* NiGe2 (nickel digermanide) in Pnnm: DFT-r2SCAN mass density 7.369 g/cm^3, ⟨dNN⟩ 2.391 Å, cell length a 5.680 Å, unit-cell edge length b 5.821 Å, lattice constant c 2.780 Å, ⟨d⟩ from the Ni site to its 6 NNs 2.398 Å
* Ba2VO(PO4)2 in C2/c: r2SCAN+U electric field gradient Vzz at Ba 7.26 ×10²¹ V/m², Ba-site field-gradient asymmetry parameter 0.58, size of the Ba NMR quadrupolar coupling CQ 41.4 MHz, highest pure quadrupole resonance frequency of barium 21.8 MHz, electric field gradient Vzz at V 7.43 ×10²¹ V/m², V-site field-gradient asymmetry parameter 0.32
* Y11Rh4Zn9 in Cmmm: DFT-r2SCAN electric field gradient Vzz at Rh 7.39 ×10²¹ V/m², Rh-site field-gradient asymmetry parameter 0.85
* Ca(110) on MgMoN2(10-12): r2SCAN+rVV10 minimum interfacial distance 2.30 Å, interfacial dipole shift -1.51 eV
* Ta0.25V0.75 in Im-3m, substitutionally disordered alloy: DFT-r2SCAN mean separation between nearest-neighbor tantalum atoms 2.77 Å, avg. NN spacing (Ta–V) 2.70 Å, mean separation between nearest-neighbor vanadium atoms 2.63 Å
* FeTi2Si2 in C2/m: PBEsol+DMFT highest long-lived on-site d-electron moment in the paramagnetic (PM) phase 0.197 μB, largest instantaneous d-shell magnetic moment 1.671 μB, effective mass enhancement 1.246
* ordered Sn0.5Ge2.5C in Cmm2, at 8 GPa: HSE12s calculated band gap 0.00 eV
* ordered PbGe0.5Sn0.5 in P3m1, -2.4% biaxial strain in the (0001) plane: DFT (LDA) cell volume per atom 31.0 Å³ per atom